Compound & Space group & Theory & Calculated electronic band gap [eV] \\
\hline
Ba2SbCl & R-3m & HSEsol & 1.4 \\